Calculated properties

Formula	Space group	Theory	Remark	Result
Sc2Ge	P4/nmm	DFT-HSE06	-	cell volume V (6 atoms) 124.0 Å³
ordered Ba₀.₅Sr₀.₅TiO₃	I4mm	DFT-PBEsol	-	cell volume V (20 atoms) 249.2 Å³
ErB2C	Pmma	DFT-PBEsol	-	cell volume V 84.95 Å³; number of formula units Z 2
Nb₄TaN₅	C2/m	DFT-PBEsol	-	cell volume V 210.8 Å³; number of formula units Z 2
SeS₃	P3₁21	PBE+D3(BJ)	doubtful	cell volume V 283.0 Å³; number of atoms in the cell 12
Y3Co	Pnma	DFT-r2SCAN	-	cell volume V 422.6 Å³; number of formula units Z 4
orthorhombic silicon(IV) sulfide	-	PET-MAD-S 1.6+D3(BJ) (machine-learned potential)	-	cell volume V 295.7 Å³; number of atoms in the cell 12
Al₂NP	P4̄m2	MACE-MPA-0 (machine-learned potential)	doubtful: it relaxed to a cell whose proportions differ from the given one's by over 8%	cell volume V 119.4 Å³; number of formula units Z 2
sodium perruthenate	I4₁/a	DFT-r2SCAN	-	cell volume V (24 atoms) 322.3 Å³
Si₃ZrO₈	P4̄2m	DFT-PBEsol	-	cell volume V 116.7 Å³; number of formula units Z 1
Pd₃PtGe₂Si₂	Pm	DFT-PBEsol	-	cell volume V 122.3 Å³; number of formula units Z 1
MnTi₃Ba₂As₄O₂	Fmmm	DFT-PBEsol	-	cell volume V 907.1 Å³; number of formula units Z 4; volume per atom 18.90 Å³
CdPtSc	I4mm	DFT-r2SCAN	-	cell volume V 111.2 Å³; number of atoms in the cell 6; volume per atom 18.53 Å³
Zr3Mo2Si3	P63/mcm	MACE-MPA-0 (machine-learned potential)	-	cell volume V (Z = 2) 272.4 Å³
BeNi₁₂La	Fm3̄c	r2SCAN+rVV10	-	cell volume V (112 atoms) 1348 Å³
TiNb2	I4/mmm	DFT-PBEsol	-	cell volume V 102.7 Å³; number of atoms in the cell 6
B2 FeTi	-	DFT-PBE	-	cell volume V (Z = 1) 25.75 Å³
Ni₂WTi₃	P4/mmm	MACE-MPA-0 (machine-learned potential)	-	cell volume V (Z = 1) 86.46 Å³; volume per atom 14.41 Å³
Ga₄ZrSc	Imm2	DFT-PBEsol	-	cell volume V (Z = 2) 205.9 Å³
zinc-blende SiGe	F-43m	DFT-PBEsol	-	cell volume V (8 atoms) 169.7 Å³
SnIr	R3̄m	DFT-r2SCAN	-	cell volume V (hexagonal axes, 6 atoms) 107.5 Å³; volume per atom 17.92 Å³
MnTa	Pm3̄m	DFT-r2SCAN	-	cell volume V 28.24 Å³; number of atoms in the cell 2; volume per atom 14.12 Å³
BiCu2O2(AsO4)	Pnma	r2SCAN+U	-	cell volume V 507.2 Å³; number of formula units Z 4
Pb₄O₃I₂	C222	DFT-PBE	-	cell volume V (18 atoms) 484.2 Å³